DFT results

According to GGA-PBEsol, V2Pt5NiSi8 (Pm) has a volume of the conventional unit cell of 227.3 Å³ and a number of formula units Z of 1. At the r²SCAN level, BeCuP (R-3m) shows a volume of the conventional unit cell (hexagonal axes, Z = 6) of 225.2 Å³. According to PET-OMat-S (machine-learned potential), Nb4ZnAlN2 (P-6m2) (remark: doubtful: it relaxed to a cell whose proportions differ from the given one's by over 8%) has a volume of the conventional unit cell of 116.4 Å³ and a number of atoms in the cell of 8. According to rev-vdW-DF2, CrBi3Se6S2 (C2/m) (remark: doubtful: it relaxed to a cell whose proportions differ from the given one's by over 8%) has a volume of the conventional unit cell (24 atoms) of 602.0 Å³. At the PET-MAD-S 1.6 (machine-learned potential) level, In5AlSb6 (C222) shows a volume of the conventional unit cell of 816.0 Å³ and a number of atoms in the cell of 24. At the HSE06+D3(BJ) level, Ge3Ga3Sb3Se2S (P31m) shows a volume of the conventional unit cell of 305.0 Å³ and a number of atoms in the cell of 12. According to r²SCAN, Ru3Rh (Pmm2) has a volume of the conventional unit cell (Z = 1) of 54.34 Å³. According to r²SCAN+rVV10, MgSn6Ge7Te14 (R3) has a volume of the conventional unit cell (hexagonal axes) of 2433 Å³, a number of formula units Z of 3 and a volume per atom of 28.97 Å³. According to r²SCAN, Cd2AsBr (I-42d) has a volume of the conventional unit cell of 500.0 Å³ and a number of formula units Z of 4. According to GGA-PBE, CdMg3O4 (Cm) has a volume of the conventional unit cell (16 atoms) of 213.0 Å³. According to GGA-PBEsol, Ba2Ca2Al15 (R-3m) has a volume of the conventional unit cell (hexagonal axes, Z = 3) of 1176 Å³. At the GGA-PBEsol level, LaAgSe2O8 (P-3m1) shows a volume of the conventional unit cell of 194.8 Å³ and a number of formula units Z of 1. According to GGA-PBE, ordered Hf0.5Ti0.5C (P-6m2) has a volume of the conventional unit cell of 45.09 Å³ and a number of atoms in the cell of 4. According to GGA-PBEsol, Cs3AgO (P63/mmc) has a volume of the conventional unit cell of 385.5 Å³, a number of formula units Z of 2 and a volume per atom of 38.55 Å³. According to r²SCAN+U+rVV10, K2La2Ti3O10 (I4/mmm) has a volume of the conventional unit cell of 443.7 Å³ and a number of atoms in the cell of 34. According to GGA-PBEsol, inverse spinel cobalt gallate (Imma) has a volume of the conventional unit cell of 283.4 Å³, a number of atoms in the cell of 28 and a volume per atom of 10.12 Å³.